Simulation summary

r2SCAN gives AlCuHo (space group P-62m) (remark: 4f moments left out) a net magnetic moment of 0.00 μB per formula unit.

r2SCAN+U predicts that NpCrO₆ (space group P4₂/m) (remark: the magnetic order is undecided) has a net magnetic moment of 0.00 μB per formula unit.

r2SCAN+rVV10 predicts that GaCu₂Y₃ (space group P2₁/m) has a net magnetic moment of 0.00 μB per formula unit.

HSEsol predicts that Cs2MgPd2Se4 (space group Fmmm) has a net magnetic moment of 0.00 μB per formula unit.

r2SCAN predicts that Zn₅Ag₄Ti (space group P4/mmm) has a net magnetic moment of 1.01 μB per formula unit.

r2SCAN+rVV10 predicts that HfSeS (space group R-3m) has a net magnetic moment of 0.00 μB per formula unit.

HSE06 gives SrRhO3 (space group Imma) a net magnetic moment of 1.0 μB per formula unit.

r2SCAN+rVV10 gives MgPo (space group F-43m) a net magnetic moment of 0.00 μB per formula unit.

TASK predicts that KMnF3 (space group I4/mcm) (remark: not the ground state) has a net magnetic moment of 5.0 μB per formula unit.

r2SCAN gives Pt₃PdS₄ (space group P4₂/m) a net magnetic moment of 0.00 μB per formula unit.

HSE06+D3 predicts that As₂Se₂S (space group R-3m) has a net magnetic moment of 0.00 μB per formula unit.

OFR2 predicts that Fe₃B (space group I-42m) has a net magnetic moment of 5.71 μB per formula unit.

r2SCAN+rVV10 predicts that AuMg₂Ag₃Ge₂Te₈ (space group P-4) has a net magnetic moment of 0.00 μB per formula unit.

r2SCAN+U gives Ti₃Al₂O₅ (space group P1) (remark: the magnetic order is undecided) a net magnetic moment of 0.58 μB per formula unit.

r2SCAN predicts that Pt₇Rh₃H₂ (space group R-3m) (remark: the magnetic order is undecided) has a net magnetic moment of 4.37 μB per formula unit.

r2SCAN+D3(BJ)-ATM predicts that cubic GaMo₄S₈ has a net magnetic moment of 1.00 μB per formula unit.

LDA gives Cu₃WTi₄ (space group P4/mmm) (remark: another spin order may be lower) a net magnetic moment of 1.60 μB per formula unit.

HISS gives VOF (space group Pnma) a net magnetic moment of 2.00 μB per formula unit.

r2SCAN gives Ga₂GeO₅ (space group Pbcm) a net magnetic moment of 0.00 μB per formula unit.

r2SCAN gives melilite-type MgEu₂Si₂O₇ a net magnetic moment of 14.00 μB per formula unit.

r2SCAN+U predicts that Ni2F7 (space group Imma) has a net magnetic moment of 1.00 μB per formula unit.

LDA predicts that HfCrF₆ (space group I4/mmm) (remark: other calculations of this phase find no net moment) has a net magnetic moment of 4.0 μB per formula unit.

r2SCAN predicts that GaPtSc (space group Pnma) has a net magnetic moment of 0.00 μB per formula unit.

r2SCAN gives Ba4Mn2TaSbO11F (space group I4mm) a net magnetic moment of 0.32 μB per formula unit.